Simulation summary

formula	space group	theory	result
MgPdSn₃	C2/m	r²SCAN	conventional cell volume (20 atoms) 474.0 Å³
NiSb2	Pnnm	r²SCAN	conventional cell volume 126.8 Å³; number of atoms in the cell 6